DFT results

formula	symmetry	system	method	remark	result
Nb2Fe3Zn	R-3m	-	DFT (r2SCAN)	-	resistivity times mean free path along worst axis 24.7 ×10⁻¹⁶ Ω m²
ordered Hg0.2Cd0.8Te	R3m	-	HSE06+D3	-	formation energy -0.41 eV/atom
Ag2PuI6	R3	-	r2SCAN+rVV10	-	mean Bader basin volume (Ag) 20.3 Å³; mean Bader basin volume (Pu) 20.9 Å³; mean Bader basin volume (I) 43.5 Å³
SbO(AsO4)	P2_12_12_1	As-on-Sb antisite defect	hybrid DFT (HSE06)	-	transition level above valence band (+2/+1) 0.19 eV; transition level below conduction band (+2/+1) 3.78 eV; transition level above valence band (+1/0) 0.62 eV; transition level below conduction band (+1/0) 3.35 eV
VNi3 (001)/TiAl3 (001)	-	-	r2SCAN+rVV10	-	work of separation 4.81 J/m²; shortest distance across 2.34 Å; contact potential 0.252 eV
TaAg	P4/mmm	-	SevenNet-l3i5 (machine-learned potential)	-	bulk modulus 165 GPa
Sn2SbAs	R3m	-	r2SCAN+rVV10	-	states at the Fermi level 0.40 per eV per atom
Si2Se3	R-3m	-	rVV10	-	formation energy -0.12 eV/atom
La2Rh3IrSn4	P-4m2	-	DFT (r2SCAN)	metallic, and in good metals electrons carry most of the heat	bulk over shear modulus 3.60; longitudinal sound speed 4.21 km/s; transverse sound speed 1.90 km/s; mean sound speed 2.14 km/s; Debye temperature 228 K; minimum lattice thermal conductivity 0.57 W/(m K)
MoRuRhPt	Pmmm	-	DFT (r2SCAN)	-	states at the Fermi level per eV per atom of its element (Mo 4d) 1.42; states at the Fermi level per eV per atom of its element (Ru 4d) 0.84; states at the Fermi level per eV per atom of its element (Rh 4d) 0.76; states at the Fermi level per eV per atom of its element (Pt 5d) 0.46
MgPtO3	R-3	-	hybrid DFT (HSE06)	-	computed band gap 3.84 eV
Ba2US6	P4_2/nmc	-	r2SCAN+rVV10 and HSE06	-	highest polar longitudinal frequency 507 cm-1